With the study of a defect (r²SCAN, along one configuration coordinate), we obtain for Ti replacing vanadium (Ti_V) in MgV2O6 (space group C2/m, monoclinic) a defect emission linewidth (FWHM) at T = 300 K of 0.61 eV and a Huang–Rhys parameter S of the defect center of 14.7.